Computed values

monoclinic Mo₃Ba₂O₁₀ in C2/m (at 300 K) was studied in r2SCAN+U, where its lattice thermal conductivity along the a axis equals 1.6 W m⁻¹ K⁻¹, its LTC along the b-axis equals 1.4 W m⁻¹ K⁻¹ and its lattice thermal conductivity along [001] equals 1.3 W m⁻¹ K⁻¹.
B6C in R-3m (at 600 K) was studied in r2SCAN meta-GGA, where its phonon frequency below which 50% of the heat is carried for a grain size of 100 nm equals 256 1/cm and its phonon frequency below which 90% of the heat is carried for a grain size of 100 nm equals 536 1/cm.
Within r2SCAN meta-GGA, rhombohedral ordered In₀.₄Al₀.₆As₀.₈Sb₀.₂ in R3m is found to have a frequency of the lowest Γ-point optical mode (negative values denote imaginary frequencies) of 37.52 1/cm.
Within r2SCAN+rVV10, monoclinic C₂₂H₁₄Cl₂F₄N₆O₂Zn in C2 is found to have a Zn 3d orbital occupancy per atom of 10, a Zn 3d-band center vs. VBM (occupied states) of -5.28 eV, a C 2p orbital occupancy per atom of 2.5, a C 2p-band center vs. VBM (occupied states) of -5.36 eV, an O 2p orbital occupancy per atom of 4.6 and an O 2p-band center vs. VBM (occupied states) of -3.14 eV.